Calculated properties

| Compound | Space group | Case | Method | Result |
|---|---|---|---|---|
| monoclinic Ga2Zn5Ag4 | #12 | - | r²SCAN | width of the hyperbolic region 0.00 eV; avg. Im ε_inter for λ from 800 to 2500 nm 61 |
| orthorhombic CaLiGe2 | #62 | - | r²SCAN | Re ε_r at 633 nm wavelength 8.4; ε″(633 nm) 8.0 |
| triclinic C13H8Co2MoO7 | #2 | - | r2SCAN+rVV10 | average volume per atom 11 Å^3/atom |
| orthorhombic Mo4Li3O5N3 | #36 | - | r2SCANh | ΔH_f -1.6 eV/atom |
| tetragonal CoIrW2 | #123 | - | PBEsol | average volume per atom 14 Å^3/atom |
| hexagonal K3Rb3Te4Se2 | #189 | - | r2SCAN+rVV10 | E_hull 38 meV atom⁻¹; cohesive energy (E_coh) 2.75 eV/atom; calculated density 3.48 g/cm^3; ΔE_f with SOC -1.023 eV/atom |
| tetragonal Ga3Y6Zn2Si | #107 | in the unit cell of Mg2Y6Ga3Si | HSE12+SOC | calculated band-gap energy 0.0 eV |
| monoclinic RbI2Br | #8 | - | r2SCAN+rVV10 shifted to the HSE06 gap | calculated offset of the absorption onset above the band gap 0.47 eV; direct absorption edge (α = 10 μm⁻¹) 2.99 eV; coefficient of direct absorption for 589 nm light 0.00 per μm; ideal PCE at 0.5 μm absorber thickness (direct transitions only) 4.9 % |